According to r2SCAN, hexagonal B₆MgTa₂ (P6/mmm) has an elastic stiffness constant C11 of 634 GPa, an elastic stiffness constant C12 of 84.9 GPa, an elastic stiffness constant C13 of 121 GPa, an elastic stiffness constant C33 of 473 GPa and an elastic stiffness constant C44 of 238 GPa.
At the r2SCAN+rVV10 level, monoclinic C₁₂HNF₁₀ (C2) shows an elastic stiffness constant C44 of 9.4 GPa, an elastic stiffness constant C55 of 7.5 GPa, an elastic stiffness constant C66 of 3.9 GPa, an elastic stiffness constant C15 of -9.6 GPa, an elastic stiffness constant C25 of 1.5 GPa and an elastic stiffness constant C35 of -0.2 GPa.
According to r2SCAN, Sc2Au2Bi (P4/mbm) has an elastic stiffness constant C11 of 109 GPa, an elastic stiffness constant C12 of 96.9 GPa, an elastic stiffness constant C13 of 81.8 GPa, an elastic stiffness constant C33 of 111 GPa, an elastic stiffness constant C44 of 34.9 GPa and an elastic stiffness constant C66 of 29.9 GPa.
At the r2SCAN+rVV10 level, orthorhombic Ba₂Bi₃ (Immm) shows an elastic stiffness constant C11 of 55.1 GPa, an elastic stiffness constant C12 of 35.4 GPa, an elastic stiffness constant C13 of 22.9 GPa, an elastic stiffness constant C22 of 65.7 GPa, an elastic stiffness constant C23 of 12.2 GPa and an elastic stiffness constant C33 of 71.1 GPa.
At the r2SCAN+rVV10 level, monoclinic Br₉Hf₂Rb (P2/c) shows an elastic stiffness constant C44 of 7.6 GPa, an elastic stiffness constant C55 of 12.3 GPa, an elastic stiffness constant C66 of 6.6 GPa, an elastic stiffness constant C15 of 2.1 GPa, an elastic stiffness constant C25 of 0.0 GPa and an elastic stiffness constant C35 of 2.1 GPa.
According to r2SCAN, Zr5Ga3S (P63/mcm) has an elastic stiffness constant C11 of 244 GPa, an elastic stiffness constant C12 of 77.0 GPa, an elastic stiffness constant C13 of 69.3 GPa, an elastic stiffness constant C33 of 200 GPa and an elastic stiffness constant C44 of 78.2 GPa.
According to r2SCAN, La2Au3 (Cmcm) has an elastic stiffness constant C11 of 80.5 GPa, an elastic stiffness constant C12 of 44.9 GPa, an elastic stiffness constant C13 of 62.0 GPa, an elastic stiffness constant C22 of 114 GPa, an elastic stiffness constant C23 of 87.5 GPa and an elastic stiffness constant C33 of 110 GPa.
At the r2SCAN level, monoclinic Ag₄O₅Te (C2/c) shows an elastic stiffness constant C44 of 12.1 GPa, an elastic stiffness constant C55 of 15.9 GPa, an elastic stiffness constant C66 of 7.1 GPa, an elastic stiffness constant C15 of 5.5 GPa, an elastic stiffness constant C25 of -3.4 GPa and an elastic stiffness constant C35 of -3.6 GPa.
At the r2SCAN+rVV10 level, (H3O)Br·H2O (P21/c) shows an elastic stiffness constant C44 of 8.1 GPa, an elastic stiffness constant C55 of 6.3 GPa, an elastic stiffness constant C66 of 9.7 GPa, an elastic stiffness constant C15 of -0.9 GPa, an elastic stiffness constant C25 of 0.0 GPa and an elastic stiffness constant C35 of -3.7 GPa.
According to r2SCAN, hexagonal BiMg₁₄Ni (P6̄m2) has an elastic stiffness constant C11 of 67.9 GPa, an elastic stiffness constant C12 of 36.7 GPa, an elastic stiffness constant C13 of 28.8 GPa, an elastic stiffness constant C33 of 72.9 GPa and an elastic stiffness constant C44 of 19.7 GPa.
At the r2SCAN+rVV10 and r2SCAN level, orthorhombic Ag₂SSe₂Sn (Cmc2₁) shows an elastic stiffness constant C44 of 9.6 GPa, an elastic stiffness constant C55 of 10.9 GPa and an elastic stiffness constant C66 of 10.1 GPa.
At the r2SCAN level, cubic ordered Ba₀.₇₅Sr₀.₂₅O (Pm3̄m) shows an elastic stiffness constant C11 of 140 GPa, an elastic stiffness constant C12 of 48.5 GPa and an elastic stiffness constant C44 of 38.0 GPa.